* Fe3Pt7 [C2/m]: r2SCAN energy above hull 39 meV/atom, cohesive energy 5.64 eV/atom, states at Fermi level 0.54 per eV per atom, unenhanced Sommerfeld coefficient 12.8 mJ/(mol K²), density 17.46 g/cm³, formation energy with spin-orbit coupling -0.251 eV/atom
* CsV2OS2 [P4/mmm]: r2SCAN energy above hull 0.0 meV/atom, cohesive energy 4.91 eV/atom, states at Fermi level 0.22 per eV per atom, unenhanced Sommerfeld coefficient 3.18 mJ/(mol K²), density 4.38 g/cm³
* ZrSn [Pnma]: r2SCAN energy above hull 88 meV/atom, cohesive energy 4.98 eV/atom, states at Fermi level 0.20 per eV per atom, unenhanced Sommerfeld coefficient 0.96 mJ/(mol K²), density 7.58 g/cm³, formation energy with spin-orbit coupling -0.511 eV/atom
* Y2CoAu [Amm2]: r2SCAN energy above hull 106 meV/atom, cohesive energy 4.55 eV/atom, states at Fermi level 0.61 per eV per atom, unenhanced Sommerfeld coefficient 5.80 mJ/(mol K²), density 8.04 g/cm³, formation energy with spin-orbit coupling -0.477 eV/atom
* RhPt12Sn3 [P4/mmm]: r2SCAN energy above hull 35 meV/atom, cohesive energy 5.48 eV/atom, states at Fermi level 0.74 per eV per atom, unenhanced Sommerfeld coefficient 27.7 mJ/(mol K²), density 18.15 g/cm³, formation energy with spin-orbit coupling -0.237 eV/atom
* BaMgGaAl2 [Imm2]: r2SCAN energy above hull 4 meV/atom, cohesive energy 3.08 eV/atom, states at Fermi level 0.36 per eV per atom, unenhanced Sommerfeld coefficient 4.25 mJ/(mol K²), density 3.87 g/cm³
* Cr2GeN [Cmcm]: r2SCAN energy above hull 84 meV/atom, cohesive energy 4.26 eV/atom, states at Fermi level 0.69 per eV per atom, unenhanced Sommerfeld coefficient 6.48 mJ/(mol K²), density 6.75 g/cm³
* Tl3U3VS8 [R-3m]: r2SCAN+rVV10 energy above hull 63 meV/atom, cohesive energy 4.97 eV/atom, states at Fermi level 0.23 per eV per atom, unenhanced Sommerfeld coefficient 8.1 mJ/(mol K²), density 6.78 g/cm³, formation energy with spin-orbit coupling -1.291 eV/atom
* Pd8In2P [P4/mmm]: r2SCAN energy above hull 6 meV/atom, cohesive energy 4.29 eV/atom, states at Fermi level 0.25 per eV per atom, unenhanced Sommerfeld coefficient 6.4 mJ/(mol K²), density 10.71 g/cm³
* LaFe2PN [Cmcm]: r2SCAN energy above hull 7 meV/atom, cohesive energy 5.20 eV/atom, states at Fermi level 0.44 per eV per atom, unenhanced Sommerfeld coefficient 5.25 mJ/(mol K²), density 6.77 g/cm³
* Ti4Ru3Ir [Pmmm]: r2SCAN energy above hull 10 meV/atom, cohesive energy 6.46 eV/atom, states at Fermi level 0.36 per eV per atom, unenhanced Sommerfeld coefficient 6.72 mJ/(mol K²), density 9.84 g/cm³, formation energy with spin-orbit coupling -0.863 eV/atom
* LaPdAsO [P4/nmm]: r2SCAN energy above hull 0.0 meV/atom, cohesive energy 5.50 eV/atom, states at Fermi level 0.37 per eV per atom, unenhanced Sommerfeld coefficient 3.44 mJ/(mol K²), density 7.45 g/cm³
* Sc4Ta2In3C3 [C2/c]: r2SCAN energy above hull 19 meV/atom, cohesive energy 5.86 eV/atom, states at Fermi level 0.47 per eV per atom, unenhanced Sommerfeld coefficient 13.4 mJ/(mol K²), density 7.40 g/cm³, formation energy with spin-orbit coupling -0.692 eV/atom
* MgTi [Pmmn]: r2SCAN energy above hull 55 meV/atom, cohesive energy 3.14 eV/atom, states at Fermi level 0.49 per eV per atom, unenhanced Sommerfeld coefficient 2.28 mJ/(mol K²), density 3.06 g/cm³
* Zr5Nb [Cmmm]: r2SCAN energy above hull 103 meV/atom, cohesive energy 5.71 eV/atom, states at Fermi level 1.53 per eV per atom, unenhanced Sommerfeld coefficient 21.66 mJ/(mol K²), density 6.80 g/cm³
* Fe2Pt3 [Fdd2]: r2SCAN energy above hull 86 meV/atom, cohesive energy 5.51 eV/atom, states at Fermi level 0.65 per eV per atom, unenhanced Sommerfeld coefficient 7.65 mJ/(mol K²), density 16 g/cm³, formation energy with spin-orbit coupling -0.220 eV/atom
* Ba2CaMg9 [R-3m]: r2SCAN energy above hull 57 meV/atom, cohesive energy 1.84 eV/atom, states at Fermi level 0.73 per eV per atom, unenhanced Sommerfeld coefficient 20.6 mJ/(mol K²), density 2.43 g/cm³
* CrAu7 [Fm-3m]: r2SCAN energy above hull 29 meV/atom, cohesive energy 3.45 eV/atom, states at Fermi level 0.25 per eV per atom, unenhanced Sommerfeld coefficient 4.72 mJ/(mol K²), density 17.14 g/cm³, formation energy with spin-orbit coupling -0.028 eV/atom
* AuGe2 [C2/c]: r2SCAN energy above hull 112 meV/atom, cohesive energy 3.62 eV/atom, states at Fermi level 0.35 per eV per atom, unenhanced Sommerfeld coefficient 2.46 mJ/(mol K²), density 8.44 g/cm³, formation energy with spin-orbit coupling 0.104 eV/atom
* YCoNi [P-6m2]: r2SCAN energy above hull 121 meV/atom, cohesive energy 4.64 eV/atom, states at Fermi level 0.24 per eV per atom, unenhanced Sommerfeld coefficient 1.68 mJ/(mol K²), density 6.65 g/cm³
* Sr3In9Sn2 [Immm]: r2SCAN energy above hull 33 meV/atom, cohesive energy 2.79 eV/atom, states at Fermi level 0.39 per eV per atom, unenhanced Sommerfeld coefficient 12.9 mJ/(mol K²), density 6.29 g/cm³, formation energy with spin-orbit coupling -0.396 eV/atom
* ScCuSn2 [Cmcm]: r2SCAN energy above hull 295 meV/atom, cohesive energy 3.77 eV/atom, states at Fermi level 0.37 per eV per atom, unenhanced Sommerfeld coefficient 3.52 mJ/(mol K²), density 6.69 g/cm³, formation energy with spin-orbit coupling -0.160 eV/atom
* Ti5IrPd4 [P4/mmm]: r2SCAN energy above hull 27 meV/atom, cohesive energy 5.32 eV/atom, states at Fermi level 0.85 per eV per atom, unenhanced Sommerfeld coefficient 20.1 mJ/(mol K²), density 9.26 g/cm³, formation energy with spin-orbit coupling -0.625 eV/atom
* Sc3ZrPd4 [R-3m]: r2SCAN energy above hull 28 meV/atom, cohesive energy 5.10 eV/atom, states at Fermi level 0.72 per eV per atom, unenhanced Sommerfeld coefficient 13.60 mJ/(mol K²), density 7.45 g/cm³
* LiErGe [P-62m]: r2SCAN energy above hull 0.0 meV/atom, states at Fermi level 0.04 per eV per atom, unenhanced Sommerfeld coefficient 0.30 mJ/(mol K²), density 6.93 g/cm³
* Ni2Pd [Fd-3m]: r2SCAN energy above hull 81 meV/atom, cohesive energy 4.40 eV/atom, states at Fermi level 1.39 per eV per atom, unenhanced Sommerfeld coefficient 9.81 mJ/(mol K²), density 10.23 g/cm³
* CsAgScTe3 [P21/m]: r2SCAN+rVV10 energy above hull 34 meV/atom, cohesive energy 3.61 eV/atom, states at Fermi level 0.29 per eV per atom, unenhanced Sommerfeld coefficient 4.08 mJ/(mol K²), density 5.43 g/cm³, formation energy with spin-orbit coupling -1.003 eV/atom
* Ba2Mg2SnSi [P4mm]: r2SCAN energy above hull 16 meV/atom, cohesive energy 3.14 eV/atom, states at Fermi level 0.09 per eV per atom, unenhanced Sommerfeld coefficient 1.20 mJ/(mol K²), density 4.22 g/cm³, formation energy with spin-orbit coupling -0.573 eV/atom
* Pd5Se [C2/m]: r2SCAN energy above hull 48 meV/atom, cohesive energy 3.93 eV/atom, states at Fermi level 0.80 per eV per atom, unenhanced Sommerfeld coefficient 11.34 mJ/(mol K²), density 11 g/cm³
* Ca7Ge6 [Pnma]: r2SCAN energy above hull 14 meV/atom, cohesive energy 3.65 eV/atom, states at Fermi level 0.42 per eV per atom, unenhanced Sommerfeld coefficient 13.0 mJ/(mol K²), density 3.57 g/cm³
* BaRuZnGa2 [P4/mmm]: r2SCAN energy above hull 0.0 meV/atom, cohesive energy 3.57 eV/atom, states at Fermi level 0.26 per eV per atom, unenhanced Sommerfeld coefficient 3.10 mJ/(mol K²), density 6.44 g/cm³
* CoNiSi [Pnma]: r2SCAN energy above hull 16 meV/atom, cohesive energy 5.09 eV/atom, states at Fermi level 0.43 per eV per atom, unenhanced Sommerfeld coefficient 3.06 mJ/(mol K²), density 7.68 g/cm³